First-principles data

Crystal, Space group, System, Theory, Result
YNbNi, Pmmn, -, r²SCAN, per-atom electron population of the occupied Y(4d) states 2.1; band center ε_4d − EF of occupied Y states -1.76 eV; per-atom electron population of the occupied Nb(4d) states 4.3; band center ε_4d − EF of occupied Nb states -1.98 eV; per-atom electron population of the occupied Ni(3d) states 8.8; band center ε_3d − EF of occupied Ni states -2.12 eV
Sc₄CTe₂S, P2/m, -, r²SCAN, interband ε2 at 0.5 eV 22; interband ε2 at 0.75 eV 11; interband ε2 at 1 eV 14; interband ε2 at 1.25 eV 11; interband ε2 at 1.5 eV 8.6; interband ε2 at 2 eV 7.9
Ti₅Sn₃, P6₃/mcm, 300 K, r²SCAN, cubic-to-harmonic force ratio in percent at classical thermal displacements 14; percent 4-phonon contribution to τ⁻¹ of heat-carrying phonons 7; percentage of lattice thermal conductivity from wave-like tunnelling 4
PbIn₂NpBr₈, P2/m, -, r2SCAN+U, magnetization 0.075 T
Ge₄SeS₃, P1̄, -, HSE06 + spin-orbit coupling, intrinsic thermopower along the most conductive direction at 900 K -431 μV K⁻¹; undoped Seebeck coefficient along the second-best conducting direction at 900 K -578 μV K⁻¹; thermoelectric power of the undoped crystal along its least conducting principal axis at 900 K -205 μV K⁻¹
La₈CoRhPt₂, P2/m, -, r²SCAN, Fermi-level density of states g(EF) in the presence of SOC 0.72 per eV per atom; spin-orbit-corrected cohesive energy E_coh 4.79 eV per atom
Hf₂TiSe₄Te₂, P3m1, -, HSE06+D3(BJ), DOS near EF (about ±0.2 eV) 0.165 states/eV per atom
SrSn₄Te₅, I4, temperature: 300, r2SCAN+rVV10, "κL along the highest-κ direction at 300 K (r2SCAN, BTE) 1.18 W m-1 K-1; directionally averaged lattice thermal conductivity κl at 300 K for a monoisotopic composition (Peierls–Boltzmann equation, r2SCAN) 1.00 W m-1 K-1; four-phonon contribution to the total scattering rate of heat-carrying phonons at 300 K (BTE, r2SCAN) 26.0 %; phonon mean free path at 50% cumulative lattice thermal conductivity at 300 K (BTE, r2SCAN) 2.9 nm; BTE-calculated LTC along the a axis at 300 K using r2SCAN 0.90 W m-1 K-1; lattice thermal conductivity along the b axis at 300 K (BTE, r2SCAN) 0.90 W m-1 K-1"